First-principles data

TlSr16Sc15O40 (space group Cm); r2SCAN; cell volume: 2100 Å³; number of atoms in the cell: 144
AlBN2 (space group P-62m); LDA; cell volume (12 atoms): 126.8 Å³
Ba8Pd4Te3S (space group C2/m); r2SCAN; cell volume: 1228 Å³; number of formula units Z: 2
CuAg2PO4 (space group P-1); r2SCAN+rVV10; cell volume: 199.4 Å³; number of atoms in the cell: 16; volume per atom: 12.46 Å³
SmLiS2 (space group C2/m); r2SCAN+rVV10; cell volume: 849.2 Å³; number of formula units Z: 10; volume per atom: 21.23 Å³
Y5AsS4 (space group Immm); r2SCAN; cell volume: 436.6 Å³; number of formula units Z: 2; volume per atom: 21.83 Å³
Ba3Lu4O9 (space group R32); r2SCAN+D3(BJ); cell volume (hexagonal axes, 48 atoms): 768.5 Å³; volume per atom: 16.01 Å³
RuCoLaBaO6 (space group P-1); r2SCAN+U; cell volume: 262.6 Å³; number of formula units Z: 2
SnO2 (space group Ima2); N12; cell volume: 663.3 Å³; number of formula units Z: 8; volume per atom: 27.64 Å³
HgPd3 (space group I4/mmm); HSE06; cell volume (8 atoms): 129.4 Å³
CuAgF6 (space group P312); r2SCAN; cell volume: 94.80 Å³; number of atoms in the cell: 8
TiSeS (space group R3m); r2SCAN+rVV10; cell volume (hexagonal axes, Z = 12): 746.3 Å³; volume per atom: 20.73 Å³